Computed values

r²SCAN+rVV10 predicts that InAlSnO4 (C2/m) has a density of 5.69 g/cm³, a ΔE vs. competing phases of 117 meV atom⁻¹, a cohesion energy of 5.22 eV/atom and a N(E$_{F}$) of 0.04 per eV per atom. HSE06 predicts that orthorhombic ordered Mg$_{0.5}$Zn$_{0.5}$LaIn (Cmme) (remark: doubtful: it includes the strain energy of another functional's geometry) has an energy relative to the ordered Immm structure of 11.85 meV atom⁻¹. LDA predicts that Lu2IrCo (P4/mmm) has a near-Fermi-level density of states (DOS, window half-width ≈ 0.2 eV) of 0.465 states/eV per atom, an average band velocity magnitude at E$_{F}$ of 3.554 10⁵ m/s and a maximum local spin moment of 0.000 μ_B. r²SCAN with HSE06 band edges gives substitutional nitrogen on the oxygen site (NO) in orthorhombic LiZn(CO$_{3}$)(OH) (Pmn2$_{1}$) (Wyckoff 2a (0, 0.15, 0.2), at the chemical potential limit that most favors the defect) (remark: further charges may be stable) a formation energy (charge 0, Fermi level at VBM) of 3.66 eV and a formation energy (charge -1, Fermi level at VBM) of 6.57 eV.